When Tl2ZnSiTe4 in I-42m, No. 121 is calculated with vdW-DF-cx, the unit cell volume is 472.0 Å³, the number of formula units Z is 2 and the volume per atom is 29.50 Å³.
We ran hybrid DFT (HSE06) on MnFePt4Ni4 in P2/m, No. 10 (remark: not the ground state) and found that its unit cell volume (10 atoms) is 135.9 Å³.
We ran vdW-DF-cx on LiLa4CuO8 in Cmmm, No. 65 and found that its unit cell volume (28 atoms) is 362.9 Å³.
We ran r2SCAN+D3(BJ) on Zn2GeSiAs4 in I-4, No. 82 and found that its unit cell volume is 346.2 Å³ and its number of atoms in the cell is 16.
We ran DFT (r2SCAN) on Np2Te5 in P42/nmc and found that its unit cell volume (Z = 2) is 420.9 Å³.
We ran DFT (r2SCAN) on Mo2AlB2 in Pmmn, No. 59 and found that its unit cell volume is 110.5 Å³ and its number of formula units Z is 2.
When C8H10CuNS in R3, No. 146 is calculated with r2SCAN+rVV10, the unit cell volume (hexagonal axes) is 1847 Å³, the number of atoms in the cell is 189 and the volume per atom is 9.770 Å³.
We ran hybrid DFT (HSE06) on Li4ZnP2 in R3m, No. 160 and found that its unit cell volume (hexagonal axes) is 295.7 Å³ and its number of atoms in the cell is 21.
We ran hybrid DFT (HSE06) on tetragonal perovskite SrZrO3 and found that its unit cell volume is 277.4 Å³ and its number of atoms in the cell is 20.
We ran HSE06+D3(BJ) on O in P4_2/mnm, No. 136 (remark: doubtful: it relaxed to a cell whose proportions differ from the given one's by over 8%) and found that its unit cell volume (4 atoms) is 76.81 Å³.
When Ca2Pd3Au in R-3m is calculated with hybrid DFT (HSE06), the unit cell volume (hexagonal axes, Z = 3) is 353.9 Å³ and the volume per atom is 19.66 Å³.
When BeMg3S4 in I-42m, No. 121 is calculated with PET-OMat-S+D3(BJ) (machine-learned potential), the unit cell volume (16 atoms) is 318.3 Å³.
When In2GaAs3 in I-4m2, No. 119 is calculated with DFT (PBE), the unit cell volume is 330.5 Å³ and the number of formula units Z is 2.
We ran DFT (LDA) on Ba2PtNiSb2 in P-6m2, No. 187 and found that its unit cell volume is 163.3 Å³ and its number of formula units Z is 1.
We ran DFT (PBEsol) on Sr2NF in Fd-3m, No. 227 and found that its unit cell volume (64 atoms) is 1180 Å³ and its volume per atom is 18.43 Å³.
When KNaTiO2(O2) in C2/c, No. 15 is calculated with hybrid DFT (HSE06), the unit cell volume (Z = 4) is 378.8 Å³.
When PtPdNi2Si4 in Pm, No. 6 is calculated with RPBE, the unit cell volume is 112.3 Å³ and the number of formula units Z is 1.
We ran DFT (r2SCAN) on YNiSi in I4_1md, No. 109 and found that its unit cell volume is 216.2 Å³ and its number of atoms in the cell is 12.
When TiCu in P-6m2, No. 187 is calculated with DFT (r2SCAN), the unit cell volume (Z = 1) is 28.36 Å³.
We ran DFT (r2SCAN) on MoCr7 in I4/mmm, No. 139 and found that its unit cell volume is 190.6 Å³, its number of formula units Z is 2 and its volume per atom is 11.92 Å³.
We ran DFT (r2SCAN) on Mn5Co in C2/m, No. 12 and found that its unit cell volume is 163.9 Å³ and its number of atoms in the cell is 12.
We ran DFT (LDA) on TaPtSi in Pnma, No. 62 and found that its unit cell volume is 175.9 Å³ and its number of formula units Z is 4.
We ran OFR2 on Hf2TaRu in P4/mmm and found that its unit cell volume (4 atoms) is 72.18 Å³.
We ran DFT (r2SCAN) on TlAg2Zn2(AsO4)3 in I4_1/acd, No. 142 and found that its unit cell volume is 1930 Å³ and its number of formula units Z is 8.
When Ho3Mn4Au4 in Fmm2, No. 42 is calculated with DFT (PBE), the unit cell volume (Z = 4) is 926.2 Å³ and the volume per atom is 21.05 Å³.
When B82-Zr2Al is calculated with DFT (PBEsol), the unit cell volume (6 atoms) is 119.8 Å³.
We ran MACE-MPA-0 (machine-learned potential) on Ca2TaZrO6 in R3, No. 146 and found that its unit cell volume (hexagonal axes, 30 atoms) is 396.7 Å³ and its volume per atom is 13.22 Å³.
When SrCuP in P-6m2, No. 187 is calculated with PET-OMat-S (machine-learned potential), the unit cell volume is 63.04 Å³, the number of atoms in the cell is 3 and the volume per atom is 21.01 Å³.
We ran DFT (r2SCAN) on In4AsN2P in Cm, No. 8 and found that its unit cell volume is 331.8 Å³, its number of formula units Z is 2 and its volume per atom is 20.74 Å³.
We ran DFT (PBE) on TlAlSSe in P4/mmm, No. 123 and found that its unit cell volume (Z = 1) is 92.73 Å³.
We ran HSE06+D3(BJ) on C8H18N2O4 in C2/m, No. 12 and found that its unit cell volume is 526.2 Å³, its number of atoms in the cell is 64 and its volume per atom is 8.222 Å³.
We ran DFT (r2SCAN) on FeRh2In in Fm-3m, No. 225 and found that its unit cell volume (16 atoms) is 239.7 Å³.